Simulation summary

AuRb2I6 (P-1) by r²SCAN+rVV10 -> conventional cell volume 396.4 Å³, number of formula units Z 1
K12Hg2BiTe5 (R-3m) by r²SCAN+rVV10 -> conventional cell volume (hexagonal axes, Z = 6) 4978 Å³, volume per atom 41.48 Å³
YCdInO4 (R3m) by PBEsol -> conventional cell volume (hexagonal axes) 314.3 Å³, number of formula units Z 3
AgTlO2 (R-3m) by r²SCAN+D4 -> conventional cell volume (hexagonal axes) 193.3 Å³, number of atoms in the cell 12, volume per atom 16.11 Å³
Sn3TiBa4O12 (Im-3m) by rigid-ion Morse (force field) -> conventional cell volume (Z = 2) 549.0 Å³, volume per atom 13.73 Å³
FeK2GeTe4 (I-42m) by r²SCAN+rVV10 -> conventional cell volume (Z = 2) 507.1 Å³
Ga2InN3 (P63mc) by SevenNet-l3i5+D3(BJ) (machine-learned potential) -> conventional cell volume (Z = 2) 154.6 Å³
V2SnS2Se4 (C2/m) by r²SCAN+D3(BJ) -> conventional cell volume 370.4 Å³, number of atoms in the cell 18
GaInSe2 (Cm) by MACE-MPA-0+D3(BJ) (machine-learned potential) (remark: doubtful: it relaxed to a cell whose proportions differ from the given one's by over 8%) -> conventional cell volume 615.5 Å³, number of atoms in the cell 24, volume per atom 25.65 Å³
CaAgF3 (Cmmm) by r²SCAN -> conventional cell volume 325.6 Å³, number of atoms in the cell 20, volume per atom 16.28 Å³
Y3ZnAl2 (P-3m1) by r²SCAN -> conventional cell volume (12 atoms) 278.9 Å³, volume per atom 23.24 Å³
scheelite-type MoSrO4 (I41/a) by r²SCAN+rVV10 -> conventional cell volume (24 atoms) 344.9 Å³, volume per atom 14.37 Å³
Ga4SbAs3 (Pm) by HSE06 -> conventional cell volume 194.5 Å³, number of formula units Z 1, volume per atom 24.32 Å³
Ti2LaKO6 (I-42m) by MS2 -> conventional cell volume (Z = 2) 238.2 Å³
In4AlP5 (I-4m2) by MACE-MPA-0+D3(BJ) (machine-learned potential) -> conventional cell volume 493.2 Å³, number of atoms in the cell 20
Cu13Pd2 (P-1) by r²SCAN -> conventional cell volume 179.3 Å³, number of formula units Z 1
Al5Ca5Sb (P-6m2) by r²SCAN -> conventional cell volume 277.3 Å³, number of formula units Z 1
Zn3La3Si2Ge (R32) by PBEsol -> conventional cell volume (hexagonal axes) 593.6 Å³, number of atoms in the cell 27
Ni2RhSc (P4/mmm) by MS-B86bl -> conventional cell volume (4 atoms) 53.77 Å³
Mo3TaS5Se3 (Pm) by GFN1-xTB (tight binding) -> conventional cell volume (Z = 1) 217.0 Å³
Cs3KHf2O6 (Ama2) by r²SCAN -> conventional cell volume 989.8 Å³, number of atoms in the cell 48, volume per atom 20.62 Å³
CeOF (P4/nmm) by r²SCAN -> conventional cell volume 93.12 Å³, number of atoms in the cell 6
TcTa3ThY11O28 (P2) by r²SCAN -> conventional cell volume (44 atoms) 585.6 Å³, volume per atom 13.31 Å³
GaLi2LuS4 (I-4) by PBEsol+D3(BJ) -> conventional cell volume (16 atoms) 339.8 Å³
Sn4Pd2Ce (Cmcm) by r²SCAN -> conventional cell volume 644.0 Å³, number of atoms in the cell 28
SnRbKCl6 (P3m1) by LDA -> conventional cell volume 230.3 Å³, number of atoms in the cell 9, volume per atom 25.59 Å³
tetragonal Heusler Rh2MnSb by MACE-MPA-0 (machine-learned potential) -> conventional cell volume 126.1 Å³, number of atoms in the cell 8
SrAu4As2 (P42/mnm) by r²SCAN -> conventional cell volume 290.5 Å³, number of formula units Z 2
NiCoO2 (R-3m) by r²SCAN -> conventional cell volume (hexagonal axes) 110.8 Å³, number of atoms in the cell 12, volume per atom 9.230 Å³
Nb2Ca3O8 (C2/m) by PBEsol -> conventional cell volume (Z = 2) 384.1 Å³
Al5Co4Mo (P4/mmm) by PBEsol -> conventional cell volume (10 atoms) 119.7 Å³
RbBiF6 (P43) by r²SCAN -> conventional cell volume 590.7 Å³, number of atoms in the cell 32, volume per atom 18.46 Å³